At the DFT-r2SCAN level, ThPd4Cu2O8 (space group I4/mmm) shows a volume of the conventional unit cell (Z = 2) of 443.4 Å³.